Computed values

Q: What does PET-MAD-S 1.6 (machine-learned potential) give for tetragonal Pd$_{5}$Cu$_{3}$ in I4mm?
A: The unit cell volume is 219.3 Å³ and the number of formula units Z is 2.

Q: What does r2SCANh give for chalcopyrite MgSiP$_{2}$ in I$\bar{4}$2d?
A: The unit cell volume is 332.2 Å³ and the number of atoms in the cell is 16.